First-principles data

r2SCAN+rVV10 gives InCu2GeTe4 (I-42m) an EFG Vzz (Cu) of -0.49 ×10²¹ V/m², a (Vxx − Vyy)/Vzz at the Cu site of 0.00, an unsigned quadrupole coupling constant (QCC) of Cu of 2.60 MHz, a highest nuclear quadrupole resonance frequency of copper of 1.30 MHz, an EFG Vzz (In) of -1.90 ×10²¹ V/m² and a (Vxx − Vyy)/Vzz at the In site of 0.00.

r2SCAN gives intermetallic Mg2Ir3PtSn4 (P-4m2) an EFG Vzz (Mg) of 1.92 ×10²¹ V/m², a (Vxx − Vyy)/Vzz at the Mg site of 0.03, an unsigned quadrupole coupling constant (QCC) of Mg of 9.25 MHz and a highest nuclear quadrupole resonance frequency of magnesium of 2.77 MHz.

r2SCAN gives lanthanum silver tantalum oxide (LaAgTa2O7) (I-4m2) an EFG Vzz (Ag) of 1.60 ×10²¹ V/m², a (Vxx − Vyy)/Vzz at the Ag site of 0.00, an EFG Vzz (La) of 3.16 ×10²¹ V/m², a (Vxx − Vyy)/Vzz at the La site of 0.00, an unsigned quadrupole coupling constant (QCC) of La of 15.7 MHz and a highest nuclear quadrupole resonance frequency of lanthanum of 3.37 MHz.

r2SCAN gives intermetallic CaAu2Ga5 (C2/m) an EFG Vzz (Ca) of 2.70 ×10²¹ V/m², a (Vxx − Vyy)/Vzz at the Ca site of 0.24, an unsigned quadrupole coupling constant (QCC) of Ca of 2.66 MHz and a highest nuclear quadrupole resonance frequency of calcium of 0.568 MHz.

r2SCAN gives intermetallic Ti2Cu2AuZn2 (R-3m) an EFG Vzz (Ti) of -0.83 ×10²¹ V/m², a (Vxx − Vyy)/Vzz at the Ti site of 0.39, an unsigned quadrupole coupling constant (QCC) of Ti of 4.96 MHz, a highest nuclear quadrupole resonance frequency of titanium of 1.05 MHz, an EFG Vzz (Cu) of 1.24 ×10²¹ V/m² and a (Vxx − Vyy)/Vzz at the Cu site of 0.20.

r2SCAN+U predicts that Mn3NpO6F2 (C2/m) has an EFG Vzz (F) of -7.11 ×10²¹ V/m² and a (Vxx − Vyy)/Vzz at the F site of 0.62.

r2SCAN+rVV10 predicts that Sr2Sn2As2P (C2/m) has an EFG Vzz (As) of -16.6 ×10²¹ V/m², a (Vxx − Vyy)/Vzz at the As site of 0.42, an unsigned quadrupole coupling constant (QCC) of As of 125 MHz, a highest nuclear quadrupole resonance frequency of arsenic of 64.3 MHz, an EFG Vzz (P) of 12.6 ×10²¹ V/m² and a (Vxx − Vyy)/Vzz at the P site of 0.12.

r2SCAN+rVV10 gives Ba2Sr2Bi2Se (I4/mmm) an EFG Vzz (Ba) of -11.0 ×10²¹ V/m², a (Vxx − Vyy)/Vzz at the Ba site of 0.00, an unsigned quadrupole coupling constant (QCC) of Ba of 63.0 MHz, a highest nuclear quadrupole resonance frequency of barium of 31.5 MHz, an EFG Vzz (Sr) of -11.0 ×10²¹ V/m² and a (Vxx − Vyy)/Vzz at the Sr site of 0.20.